{"formula": "silicon tetrabromide", "sg": "#121", "xc": "PET-OMat-S+D3(BJ) (machine-learned potential)", "cell volume V (10 atoms) [Å³]": 344.2}